* wurtzite CdS (P6₃mc): mBEEF electron effective mass 0.18 electron masses; vs measured: electron mass 0.21 m_e (hexagonal)
* magnesium titanium tantalum nitride Mg₂TiTaN₄ (P2/m): r2SCAN electrons per atom (filled shells, Ti 3d) 2.3, band centre from the Fermi level (filled shells, Ti 3d) -4.38 eV, electrons per atom (filled shells, Ta 5d) 2.9, band centre from the Fermi level (filled shells, Ta 5d) -5.45 eV, electrons per atom (filled shells, N 2p) 4.5, band centre from the Fermi level (filled shells, N 2p) -4.75 eV
* Cs4NpO5 (I4): r²SCAN+U energy above hull 54 meV/atom, density 5.85 g/cm³
* C₆H₁₈Cl₂N₁₈O₄Zn (P3): r²SCAN+rVV10 distance to the next valence band 0.00 eV
* Cu2SnTe3 (Imm2), -1.6% biaxial strain in the (001) plane: PBEsol+D3 calculated band gap 0.00 eV
* Co-Pt-Ni compound Co₂Pt₂Ni₃ (R3̄m), (112̄0) surface, 3.9 Å film: PBEsol+DMFT largest lasting moment of a d shell in the paramagnet 1.767 μB, largest instantaneous moment of a d shell 1.953 μB, mass enhancement of the quasiparticles 4.289
* Cu2 Rb2 S1 Se1 (Amm2): r²SCAN+rVV10 shifted to the HSE06 gap refractive index at 589 nm (along a) 2.58, refractive index at 589 nm (along b) 1.86, refractive index at 589 nm (along c) 2.14
* La-Sn-Bi compound La₂SnBi₅ (Cmmm): r²SCAN+rVV10 resistivity times mean free path along worst axis 13.5 ×10⁻¹⁶ Ω m²
* barium copper sulfide BaCu₃S₃ (Pm3̄n): r2SCAN bulk modulus 78 GPa
* lanthanum gallium nitride La₂GaN₃ (C2/c), N_Ga center: r²SCAN with HSE06 band edges transition level above valence band (+2/0) 1.26 eV, transition level below conduction band (+2/0) 1.37 eV
* Mn-Fe-Al compound MnFe₅Al₆ (P4/mmm), +3.38% shear strain between [110] and [001]: PBEsol+SOC (remark: doubtful) magnetic moment 0.08 μB per atom
* indium gallium selenide InGaSe₃ (P6₃/mmc): vdW-DF3-opt2 (remark: without LO-TO splitting) highest zone-center phonon 255 cm⁻¹
* Cr-Co-Ir compound Cr₄CoIr₃ (I4/mmm): r2SCAN volume 13.2 Å³ per atom
* copper vanadium fluoride CuV₂F₁₂ (P1̄): r²SCAN+U+rVV10 magnetic moment 0.07 μB per atom
* As3 Ga5 Te3 (Pmm2): HSE06 calculated band gap 0.40 eV
* C₇H₁₃ClN₂O (P1̄): r²SCAN+rVV10 electron effective mass 7.80 electron masses
* B3 Ge1 (Imma): r2SCAN strongest Raman line 118 cm-1, strongest Raman line percent of area 33, strongest Raman line efficiency 3900 ×10⁻⁹ per cm per sr, total Raman efficiency 12000 ×10⁻⁹ per cm per sr, mean electronic permittivity 10.39
* NaBa2NpO6 (Fm-3m): r2SCAN volume 15.7 Å³ per atom
* LaLuO₃/Ba₀.₅Pb₀.₅HfO₃ on a (001) BaSnO₃ substrate: a dielectric-dependent hybrid+SOC calculated first layer's gap 6.608 eV, calculated second layer's gap 4.457 eV
* Zr-Ta compound Zr₄Ta₃ (I4/mmm): r2SCAN states at the Fermi level per eV per atom of its element (Zr 4d) 1.32, states at the Fermi level per eV per atom of its element (Ta 5d) 1.10
* rooseveltite (BiAsO₄), Mo_As center, in the growth that favours it most: r²SCAN with HSE06 band edges formation energy with Fermi level in mid gap -0.15 eV
* cubic FeF₃ (Pm3̄m): HSE06 sizes of the largest moments within atomic spheres (Fe) 4.12 μB; vs measured: FeF3 (pyrochlore, Fd-3m): ordered moment 3.32 μB (for Fe, neutron diffraction)
* lanthanum copper manganese oxide La₂CuMnO₆ (P1̄): r²SCAN+rVV10 bulk modulus 159 GPa
* Sr-Ca-Rh-Sn compound Sr₂CaRh₄Sn₃ (P4̄m2): r2SCAN interband ε2 (0.5 eV) 71, interband ε2 (0.75 eV) 43, interband ε2 (1 eV) 30, interband ε2 (1.25 eV) 24, interband ε2 (1.5 eV) 17, interband ε2 (2 eV) 16